DFT results

orthorhombic MoSe<sub>2</sub>Cl<sub>12</sub> (Fdd2, no. 43) by r2SCAN+U+rVV10 -> electron effective mass m<sub>n</sub>* (density of states) 7.3 m_0, effective density of states in the conduction band at 300 K 5e+20 cm^-3, separation between the lowest conduction band and the next one of the same spin 0.00 eV, ΔE from CBM to opposite-spin CBM 1.07 eV, effective mass of a hole (m*<sub>h</sub>) 8.6 m_0, m<sub>h</sub>* (DOS) 6.0 m_0
RbTiF₄ (Cmcm) by r2SCAN+U -> electron effective mass m<sub>n</sub>* (density of states) 30 m_0, effective density of states in the conduction band at 300 K 4.2e+21 cm^-3, separation between the lowest conduction band and the next one of the same spin 0.00 eV, effective mass of a hole (m*<sub>h</sub>) 14 m_0, m<sub>h</sub>* (DOS) 15 m_0, VB effective density of states at 300 K 1.5e+21 cm^-3
CaPbGeO5 (C2/c) by r2SCAN -> electron effective mass m<sub>n</sub>* (density of states) 0.39 m_0, effective density of states in the conduction band at 300 K 6.2e+18 cm^-3, energy distance from the lowest conduction band to the next 2.35 eV, effective mass of a hole (m*<sub>h</sub>) 2.1 m_0, m<sub>h</sub>* (DOS) 5.0 m_0, VB effective density of states at 300 K 2.8e+20 cm^-3
orthorhombic Sr<sub>3</sub>SbP (Pnma, no. 62) by r2SCAN+rVV10 -> electron effective mass m<sub>n</sub>* (density of states) 0.26 m_0, effective density of states in the conduction band at 300 K 3.3e+18 cm^-3, energy distance from the lowest conduction band to the next 0.15 eV, effective mass of a hole (m*<sub>h</sub>) 1.3 m_0, m<sub>h</sub>* (DOS) 1.3 m_0, VB effective density of states at 300 K 3.7e+19 cm^-3
Cs2NiRh2Se4 (Fmmm) by r2SCAN+rVV10 -> electron effective mass m<sub>n</sub>* (density of states) 9.5 m_0, effective density of states in the conduction band at 300 K 7.3e+20 cm^-3, separation between the lowest conduction band and the next one of the same spin 0.00 eV, effective mass of a hole (m*<sub>h</sub>) 7.8 m_0, m<sub>h</sub>* (DOS) 12 m_0, VB effective density of states at 300 K 1e+21 cm^-3
monoclinic La<sub>3</sub>Fe<sub>4</sub>CmO<sub>12</sub> (Pm, no. 6) by r2SCAN+U -> electron effective mass m<sub>n</sub>* (density of states) 10 m_0, effective density of states in the conduction band at 300 K 7.9e+20 cm^-3, separation between the lowest conduction band and the next one of the same spin 0.00 eV, ΔE from CBM to opposite-spin CBM 0.01 eV, effective mass of a hole (m*<sub>h</sub>) 1.7 m_0, m<sub>h</sub>* (DOS) 1.6 m_0
Li3Pu2Cl8 (P-1) by r2SCAN -> electron effective mass m<sub>n</sub>* (density of states) 17 m_0, effective density of states in the conduction band at 300 K 1.8e+21 cm^-3, separation between the lowest conduction band and the next one of the same spin 0.29 eV, ΔE from CBM to opposite-spin CBM 1.91 eV, m<sub>h</sub>* (DOS) 17 m_0, VB effective density of states at 300 K 1.8e+21 cm^-3
tetragonal PbCo<sub>2</sub>F<sub>8</sub> (I-42m, no. 121) by r2SCAN+U -> electron effective mass m<sub>n</sub>* (density of states) 7.9 m_0, effective density of states in the conduction band at 300 K 5.6e+20 cm^-3, separation between the lowest conduction band and the next one of the same spin 0.17 eV, effective mass of a hole (m*<sub>h</sub>) 2.1 m_0, m<sub>h</sub>* (DOS) 5.4 m_0, VB effective density of states at 300 K 3.2e+20 cm^-3
monoclinic Rb<sub>2</sub>ThS<sub>3</sub> (C2/m, no. 12) by r2SCAN+rVV10 -> electron effective mass m<sub>n</sub>* (density of states) 1.4 m_0, effective density of states in the conduction band at 300 K 4e+19 cm^-3, energy distance from the lowest conduction band to the next 0.20 eV, effective mass of a hole (m*<sub>h</sub>) 2.4 m_0, m<sub>h</sub>* (DOS) 2.5 m_0, VB effective density of states at 300 K 1e+20 cm^-3
trigonal SrFeIO<sub>6</sub> (P312, no. 149) by r2SCAN -> electron effective mass m<sub>n</sub>* (density of states) 3.0 m_0, effective density of states in the conduction band at 300 K 1.3e+20 cm^-3, separation between the lowest conduction band and the next one of the same spin 0.30 eV, effective mass of a hole (m*<sub>h</sub>) 15 m_0, m<sub>h</sub>* (DOS) 19 m_0, VB effective density of states at 300 K 2e+21 cm^-3
SiBr2F10 (P21/c) by r2SCAN+rVV10 -> electron effective mass m<sub>n</sub>* (density of states) 2.5 m_0, effective density of states in the conduction band at 300 K 1e+20 cm^-3, energy distance from the lowest conduction band to the next 0.00 eV, effective mass of a hole (m*<sub>h</sub>) 19 m_0, m<sub>h</sub>* (DOS) 22 m_0, VB effective density of states at 300 K 2.5e+21 cm^-3
monoclinic Na<sub>2</sub>MoF<sub>5</sub> (C2/c, no. 15) by r2SCAN+U -> electron effective mass m<sub>n</sub>* (density of states) 2.8 m_0, effective density of states in the conduction band at 300 K 1.2e+20 cm^-3, separation between the lowest conduction band and the next one of the same spin 0.52 eV, ΔE from CBM to opposite-spin CBM 0.41 eV, effective mass of a hole (m*<sub>h</sub>) 18 m_0, m<sub>h</sub>* (DOS) 11 m_0